We ran DFT-r2SCAN on BiMgTiO₅ (P2₁/c) and found that its plasma frequency is 0.85 eV, its v_F,rms is 1.59 ×10⁵ m/s, its electrical resistivity times electron MFP is 120 ×10⁻¹⁶ Ω m², its ħω_p,min is 0.35 eV, its maximum plasma energy ħω_p is 1.12 eV and its ρλ product along the best axis is 73.3 ×10⁻¹⁶ Ω m².
We ran DFT-r2SCAN on Nb₃W₂Mo (Cmmm) and found that its plasma frequency is 7.51 eV, its v_F,rms is 8.32 ×10⁵ m/s, its electrical resistivity times electron MFP is 7.65 ×10⁻¹⁶ Ω m², its ħω_p,min is 7.29 eV, its maximum plasma energy ħω_p is 7.89 eV and its ρλ product along the best axis is 6.97 ×10⁻¹⁶ Ω m².
We ran DFT-r2SCAN on CaNi₃ZnC (P6/mmm) and found that its plasma frequency is 2.55 eV, its v_F,rms is 3.44 ×10⁵ m/s, its electrical resistivity times electron MFP is 29.0 ×10⁻¹⁶ Ω m², its ħω_p,min is 2.34 eV, its maximum plasma energy ħω_p is 2.65 eV and its ρλ product along the best axis is 28.6 ×10⁻¹⁶ Ω m².
When HfRhAu₂ (Cmcm) is calculated with DFT-r2SCAN, the plasma frequency is 3.59 eV, the v_F,rms is 4.51 ×10⁵ m/s, the electrical resistivity times electron MFP is 19.2 ×10⁻¹⁶ Ω m², the ħω_p,min is 3.22 eV, the maximum plasma energy ħω_p is 4.14 eV and the ρλ product along the best axis is 15.1 ×10⁻¹⁶ Ω m².
We ran DFT-r2SCAN on Sc₆RhPd₂ (Immm) and found that its plasma frequency is 1.62 eV, its v_F,rms is 1.61 ×10⁵ m/s, its electrical resistivity times electron MFP is 34.1 ×10⁻¹⁶ Ω m², its ħω_p,min is 1.44 eV, its maximum plasma energy ħω_p is 1.71 eV and its ρλ product along the best axis is 29.7 ×10⁻¹⁶ Ω m².
When Pd₃IrTe₈ (C2/m) is calculated with r²SCAN+rVV10, the plasma frequency is 3.56 eV, the v_F,rms is 6.25 ×10⁵ m/s, the electrical resistivity times electron MFP is 27.0 ×10⁻¹⁶ Ω m², the ħω_p,min is 2.94 eV, the maximum plasma energy ħω_p is 4.02 eV and the ρλ product along the best axis is 22.7 ×10⁻¹⁶ Ω m².
When Sr₂NiIrIn₄ (Amm2) is calculated with DFT-r2SCAN, the plasma frequency is 3.87 eV, the v_F,rms is 5.35 ×10⁵ m/s, the electrical resistivity times electron MFP is 18.5 ×10⁻¹⁶ Ω m², the ħω_p,min is 3.02 eV, the maximum plasma energy ħω_p is 4.31 eV and the ρλ product along the best axis is 15.0 ×10⁻¹⁶ Ω m².
When Ti₅Bi₄ (I4/m) is calculated with DFT-r2SCAN, the plasma frequency is 1.99 eV, the v_F,rms is 2.62 ×10⁵ m/s, the electrical resistivity times electron MFP is 38.6 ×10⁻¹⁶ Ω m², the ħω_p,min is 1.26 eV, the maximum plasma energy ħω_p is 2.95 eV and the ρλ product along the best axis is 20.4 ×10⁻¹⁶ Ω m².
We ran DFT-r2SCAN on NiAu₆Zn₅ (Immm) and found that its plasma frequency is 7.00 eV, its v_F,rms is 9.29 ×10⁵ m/s, its electrical resistivity times electron MFP is 9.87 ×10⁻¹⁶ Ω m², its ħω_p,min is 6.67 eV, its maximum plasma energy ħω_p is 7.32 eV and its ρλ product along the best axis is 9.06 ×10⁻¹⁶ Ω m².
We ran DFT-r2SCAN on TiCu8Zn2 (C2/m) and found that its plasma frequency is 3.95 eV, its v_F,rms is 4.28 ×10⁵ m/s, its electrical resistivity times electron MFP is 14.9 ×10⁻¹⁶ Ω m², its ħω_p,min is 3.40 eV, its maximum plasma energy ħω_p is 4.29 eV and its ρλ product along the best axis is 13.1 ×10⁻¹⁶ Ω m².
We ran DFT-r2SCAN on MgMnAu4 (P4/mmm) and found that its plasma frequency is 5.52 eV, its v_F,rms is 7.98 ×10⁵ m/s, its electrical resistivity times electron MFP is 14.0 ×10⁻¹⁶ Ω m², its ħω_p,min is 4.02 eV, its maximum plasma energy ħω_p is 6.14 eV and its ρλ product along the best axis is 11.4 ×10⁻¹⁶ Ω m².
When Sr₂Au₂Sb (Immm) is calculated with r²SCAN+rVV10, the plasma frequency is 4.44 eV, the v_F,rms is 7.17 ×10⁵ m/s, the electrical resistivity times electron MFP is 20.0 ×10⁻¹⁶ Ω m², the ħω_p,min is 2.96 eV, the maximum plasma energy ħω_p is 5.61 eV and the ρλ product along the best axis is 14.8 ×10⁻¹⁶ Ω m².
We ran DFT-r2SCAN on Ca₂Cu₃Ga₆ (P6̄2m) and found that its plasma frequency is 4.07 eV, its v_F,rms is 6.15 ×10⁵ m/s, its electrical resistivity times electron MFP is 19.7 ×10⁻¹⁶ Ω m², its ħω_p,min is 3.26 eV, its maximum plasma energy ħω_p is 5.34 eV and its ρλ product along the best axis is 11.2 ×10⁻¹⁶ Ω m².
We ran r²SCAN+rVV10 on La₃PS₂ (Immm) and found that its plasma frequency is 4.75 eV, its v_F,rms is 7.33 ×10⁵ m/s, its electrical resistivity times electron MFP is 16.4 ×10⁻¹⁶ Ω m², its ħω_p,min is 4.49 eV, its maximum plasma energy ħω_p is 5.07 eV and its ρλ product along the best axis is 14.8 ×10⁻¹⁶ Ω m².
We ran DFT-r2SCAN on V12Si3As (Pmmm) and found that its plasma frequency is 2.88 eV, its v_F,rms is 1.87 ×10⁵ m/s, its electrical resistivity times electron MFP is 12.3 ×10⁻¹⁶ Ω m², its ħω_p,min is 2.84 eV, its maximum plasma energy ħω_p is 2.91 eV and its ρλ product along the best axis is 11.9 ×10⁻¹⁶ Ω m².
We ran DFT-r2SCAN on La3Pt2Al4 (C2/m) and found that its plasma frequency is 2.78 eV, its v_F,rms is 2.99 ×10⁵ m/s, its electrical resistivity times electron MFP is 21.5 ×10⁻¹⁶ Ω m², its ħω_p,min is 1.93 eV, its maximum plasma energy ħω_p is 3.64 eV and its ρλ product along the best axis is 13.3 ×10⁻¹⁶ Ω m².